First-principles data

rev-vdW-DF2 run on TaWSe2Te2 [P-6m2] finished: unit cell volume = 141.9 Å³, number of atoms in the cell = 6
r2SCAN run on BaMg2LaNi [P4/mmm] finished: unit cell volume (5 atoms) = 147.0 Å³
HSE06 run on Ag2TlAsS4 [I222] (remark: doubtful) finished: unit cell volume (Z = 2) = 390.3 Å³
PET-OMat-S (machine-learned potential) run on Ti6MnSb2 [P-62m] finished: unit cell volume = 157.8 Å³, number of formula units Z = 1
rev-vdW-DF2 run on lead bromide iodide [Pnma] finished: unit cell volume (Z = 4) = 405.7 Å³, volume per atom = 33.81 Å³
r²SCAN+rVV10 run on CuCoAuSe3 [Pca21] finished: unit cell volume (Z = 12) = 1259 Å³
r²SCAN+rVV10 run on Ba2RhGa [R3m] finished: unit cell volume (hexagonal axes) = 435.5 Å³, number of formula units Z = 3, volume per atom = 36.29 Å³
r2SCAN run on CaMgMo2O8 [P2] finished: unit cell volume = 143.1 Å³, number of formula units Z = 1, volume per atom = 11.92 Å³
PBEsol run on Ru5CoNi2 [I4/mmm] finished: unit cell volume (16 atoms) = 196.9 Å³, volume per atom = 12.31 Å³
r2SCAN run on In3GaO [Pm-3m] finished: unit cell volume = 107.9 Å³, number of formula units Z = 1, volume per atom = 21.57 Å³
HSE12 run on LaCoAl4Ge2 [R-3m] finished: unit cell volume (hexagonal axes, Z = 3) = 461.7 Å³
BEEF-vdW run on Cs6KNaS4 [I-42m] finished: unit cell volume = 1050 Å³, number of formula units Z = 2
r2SCAN run on ScInZn2Rh2O8 [C2/m] finished: unit cell volume = 323.9 Å³, number of formula units Z = 2, volume per atom = 11.57 Å³
r²SCAN+rVV10 run on CoIn24As7Te24 [P1] finished: unit cell volume = 1869 Å³, number of formula units Z = 1
SevenNet-0 (machine-learned potential) run on SrCaPb2O6 [Pmc21] finished: unit cell volume = 296.3 Å³, number of atoms in the cell = 20
r2SCAN run on ThSnSe [P4/nmm] finished: unit cell volume (6 atoms) = 160.0 Å³
r2SCAN run on RbSbS2 [R-3m] finished: unit cell volume (hexagonal axes) = 331.3 Å³, number of atoms in the cell = 12
r2SCAN run on YCo2Sb2 [I4/mmm] finished: unit cell volume (Z = 2) = 192.8 Å³, volume per atom = 19.28 Å³
MACE-MPA-0 (machine-learned potential) run on Ta4Co7Ge6 [Im-3m] finished: unit cell volume = 457.7 Å³, number of formula units Z = 2
PET-OMAD-S (machine-learned potential) run on Be5Pt [F-43m] finished: unit cell volume (Z = 4) = 209.9 Å³
LDA run on AgBiO2 [P63/mmc] finished: unit cell volume (Z = 2) = 143.2 Å³
HSE06 run on MgHfF6 [R-3] finished: unit cell volume (hexagonal axes, Z = 3) = 380.7 Å³
PBEsol run on Sr2CaMgCl8 [Cmmm] finished: unit cell volume (24 atoms) = 682.6 Å³, volume per atom = 28.44 Å³
r²SCAN+rVV10 run on BaLaAuS3 [Cmcm] finished: unit cell volume = 615.6 Å³, number of formula units Z = 4
HISS+SOC run on SrPdCd4 [P-6m2] finished: unit cell volume = 142.7 Å³, number of atoms in the cell = 6
PBE+U run on Li2SnMn3O8 [Cc] finished: unit cell volume (56 atoms) = 604.2 Å³, volume per atom = 10.79 Å³
r²SCAN+D3(BJ) run on HgVO3 [P-1] finished: unit cell volume = 142.1 Å³, number of atoms in the cell = 10
PET-OMat-S (machine-learned potential) run on Sc3Ga5BAl3N12 [P31m] finished: unit cell volume (Z = 1) = 278.6 Å³
r2SCAN run on lutetium pyrogermanate [C2/m] finished: unit cell volume = 301.2 Å³, number of atoms in the cell = 22
r2SCAN run on Pb2Hf5ZrO14 [Pm] finished: unit cell volume (22 atoms) = 317.8 Å³, volume per atom = 14.45 Å³
r2SCAN run on MgZn2Se3 [Cc] finished: unit cell volume (24 atoms) = 573.4 Å³, volume per atom = 23.89 Å³
r2SCAN run on BaRu2H6 [P41212] finished: unit cell volume = 343.1 Å³, number of atoms in the cell = 36